- ThBC (space group C2/m): r2SCAN+rVV10 formation energy from the elements -0.6 eV atom⁻¹
- PtSO4 (space group P42/m): r²SCAN formation energy from the elements -1.0 eV atom⁻¹
- rock-salt HfN: GGA-PBE formation energy from the elements -1.8 eV atom⁻¹ [measured: formation enthalpy = -369.3 kJ/mol (298 K)]
- MgIn₂Se₄ (space group Fd3̄m, #227): r2SCAN+rVV10 formation energy from the elements -0.9 eV atom⁻¹
- Li₄MoO₅ (space group P1̄, #2): r2SCAN+U formation energy from the elements -2.2 eV atom⁻¹
- 3R-MoTe₂ (space group R3m, #160), ultrathin sheet, 1 layer: rSCAN (remark: doubtful: it includes the strain energy of another functional's geometry) formation energy from the elements -0.3 eV atom⁻¹
- RbK₂AlP₂ (space group Ibam, #72): HSEsol formation energy from the elements -0.5 eV atom⁻¹
- K₂PdSb₂ (space group Cmcm, #63): r2SCAN+rVV10 formation energy from the elements -0.6 eV atom⁻¹
- Ti2CO2 (space group P-3m1): r2SCAN+rVV10 formation energy from the elements -2.3 eV atom⁻¹
- Li11Ge2Si2 (space group C2/m): r²SCAN formation energy from the elements -0.3 eV atom⁻¹
- Li₃PdH₄ (space group P6̄m2, #187): r²SCAN formation energy from the elements -0.3 eV atom⁻¹
- Cs₂Fe(SO₄)F₂ (space group P2₁, #4): r2SCAN+U formation energy from the elements -2.2 eV atom⁻¹
- BiCdS₂Cl (space group Pnma, #62): r2SCAN+rVV10 formation energy from the elements -0.8 eV atom⁻¹
- LiSbSe₂ (space group C2/c, #15): r²SCAN formation energy from the elements -0.7 eV atom⁻¹
- (H₃O)PbI₃ (space group Ama2, #40): r²SCAN formation energy from the elements -0.7 eV atom⁻¹
- NbMnRu₂ (space group Fm3̄m, #225): GGA-PBE formation energy from the elements -0.1 eV atom⁻¹